DFT results

PBE predicts that HfNbSi2O8 (P-4m2) has a volume of the unit cell of 123.6 Å³ and a number of formula units Z of 1. PET-OMAD-S (machine-learned potential) predicts that Pt4Au (R-3m) has a volume of the unit cell (hexagonal axes) of 230.5 Å³, a number of atoms in the cell of 15 and a volume per atom of 15.36 Å³. r²SCAN predicts that tetragonal ReRh2Pt2 intermetallic (No. 139) has a volume of the unit cell of 145.1 Å³ and a number of formula units Z of 2. PBEsol predicts that monoclinic Ge4Sn2SeTe5 (No. 8) has a volume of the unit cell of 649.2 Å³ and a number of atoms in the cell of 24. r²SCAN predicts that tetragonal ErRuAuSn intermetallic (No. 119) has a volume of the unit cell (Z = 2) of 152.6 Å³. r2SCAN+U predicts that monoclinic NaBa3MoO6 (sodium barium molybdenum oxide) (No. 15) has a volume of the unit cell (Z = 4) of 719.8 Å³. r2SCAN+U predicts that orthorhombic Cu4VO4 (copper vanadium oxide) (No. 50) has a volume of the unit cell (Z = 2) of 194.9 Å³. WC predicts that orthorhombic SrMg2O3 (strontium magnesium oxide) (No. 71) has a volume of the unit cell of 148.1 Å³ and a number of atoms in the cell of 12.